When a-Ge₂₀Si₃₁Te₄₉ is calculated with r²SCAN+rVV10 (remark: a learned potential made the glass; this method failed its lab check; its conductivities tend to be low), the Allen-Feldman thermal conductivity at 300 K is 0.141 W/(m K) and the thermal diffusivity at 300 K is 0.115 mm²/s.